When Pd7Cd in Fm-3m, No. 225 is calculated with PET-MAD-S 1.6 (machine-learned potential), the lowest optical phonon at the zone centre (negative if imaginary) is 97.26 cm⁻¹.

We ran MACE-MPA-0 (machine-learned potential) on Ti3MoIr2 in Cmmm, No. 65 (+0.5% biaxial strain in the (001) plane) and found that its lowest optical phonon at the zone centre (negative if imaginary) is 84.06 cm⁻¹.

We ran r²SCAN on Ba2TlSbO6 in I4/m, No. 87 and found that its lowest optical phonon at the zone centre (negative if imaginary) is 34.23 cm⁻¹.

We ran r²SCAN on Cu2Sb-type MnAlGe in P4/nmm, No. 129 (at 10 GPa) and found that its lowest optical phonon at the zone centre (negative if imaginary) is 133.4 cm⁻¹.

We ran HISS+SOC on CdN6 in C2 and found that its lowest optical phonon at the zone centre (negative if imaginary) is 57.71 cm⁻¹.

When HfV2TaC4 in Pmm2, No. 25 is calculated with PET-OMAD-S (machine-learned potential), the lowest optical phonon at the zone centre (negative if imaginary) is 112.0 cm⁻¹.

We ran PET-OMat-S (machine-learned potential) on BaGa3Al4 in P4/mmm, No. 123 and found that its lowest optical phonon at the zone centre (negative if imaginary) is 70.17 cm⁻¹.

We ran HSE on AlB2-type ZrB2 in P6/mmm (+3% shear strain between [0001] and [1-100]) and found that its lowest optical phonon at the zone centre (negative if imaginary) is 444.8 cm⁻¹.

When SrYPt2Zn2 in P-3m1, No. 164 is calculated with PET-OMat-S (machine-learned potential), the lowest optical phonon at the zone centre (negative if imaginary) is 63.87 cm⁻¹.

We ran GGA-PBEsol on Au2AgZn in P4mm and found that its lowest optical phonon at the zone centre (negative if imaginary) is 71.82 cm⁻¹, its resistivity from phonons at 300 K (in the basal plane) is 6.098 μΩ cm, its resistivity from phonons at 300 K (along c) is 7.115 μΩ cm, its electron-phonon coupling constant λ is 0.353 and its electrons' mean free path at 300 K is 14.69 nm.

When Zr2Pt2GaAs in I-42d, No. 122 is calculated with r²SCAN, the lowest optical phonon at the zone centre (negative if imaginary) is 90.37 cm⁻¹, the mean lattice thermal conductivity at 300 K is 10.21 W/(m K), the lattice thermal conductivity across the c axis at 300 K is 10.30 W/(m K), the lattice thermal conductivity along the c axis at 300 K is 10.02 W/(m K) and the mean lattice thermal conductivity at 300 K with a single isotope of each element is 10.37 W/(m K).

When Al4NP2Sb in P-4m2, No. 115 is calculated with SOGGA, the lowest optical phonon at the zone centre (negative if imaginary) is 50.68 cm⁻¹.